Bi2Sn3In2 (Pnnm) by r²SCAN+rVV10 → DOS at E_F with SOC 0.45 per eV per atom
Sn5Rh6B2 (P-62m) by r2SCAN → DOS at E_F with SOC 0.25 per eV per atom
Sn23Rh6Y7 (P-3m1) by r2SCAN → DOS at E_F with SOC 0.21 per eV per atom
SrAu10Bi (Pmmm) by r2SCAN → DOS at E_F with SOC 0.42 per eV per atom
NiCeSb2 (P2_1/m) by r2SCAN → DOS at E_F with SOC 0.76 per eV per atom
Th3BSe2 (C2/m) by r²SCAN+rVV10 → DOS at E_F with SOC 0.38 per eV per atom
Yb3InC (Pm-3m) by r2SCAN → DOS at E_F with SOC 3.20 per eV per atom
InIrFeHf (F-43m) by r2SCAN → DOS at E_F with SOC 0.46 per eV per atom
Y6SbP3S2 (C2/m) by r2SCAN → DOS at E_F with SOC 0.28 per eV per atom
CuIrZr4 (I422) by r2SCAN → DOS at E_F with SOC 1.04 per eV per atom, cohesion energy calculated with SO coupling 5.87 eV per atom
ordered Mg2RhSn0.5Ge0.5 (P-6m2) by r2SCAN → DOS at E_F with SOC 0.29 per eV per atom
Sc4C2BiSb (P-6m2) by r2SCAN → DOS at E_F with SOC 0.28 per eV per atom
BaUTe4 (C2/m) by r²SCAN+rVV10 → DOS at E_F with SOC 0.23 per eV per atom
SnCa3 (P6_3/mmc) by r2SCAN → DOS at E_F with SOC 0.28 per eV per atom
CuTlAsSe3 (P2_1/m) by r²SCAN+rVV10 → DOS at E_F with SOC 0.40 per eV per atom
Ta2CuSe6 (C2/m) by r²SCAN+rVV10 → DOS at E_F with SOC 0.46 per eV per atom
MnTeS (P3m1) by r²SCAN+rVV10 → DOS at E_F with SOC 0.34 per eV per atom
Pt7Cr (Fm-3m) by r2SCAN → DOS at E_F with SOC 1.42 per eV per atom, cohesion energy calculated with SO coupling 5.10 eV per atom
Sn5InMg6 (Immm) by r2SCAN → DOS at E_F with SOC 0.33 per eV per atom
Hf4C2BiTe (P-6m2) by r2SCAN → DOS at E_F with SOC 0.32 per eV per atom
GaZnPt2Ba (I-4m2) by r2SCAN → DOS at E_F with SOC 0.45 per eV per atom
TaCu2F8 (P-3m1) by r2SCAN → DOS at E_F with SOC 0.15 per eV per atom, cohesion energy calculated with SO coupling 4.55 eV per atom
AuCu3Pd4 (Pmma) by r2SCAN → DOS at E_F with SOC 0.53 per eV per atom
K3Pb2CeSe6 (C2/m) by r²SCAN+rVV10 → DOS at E_F with SOC 0.57 per eV per atom